Simulation summary

DFT (PBEsol) run on rhombohedral Ca2TaPbO6 (space group R3, #146) finished: unit cell volume (hexagonal axes, Z = 3) = 416.6 Å³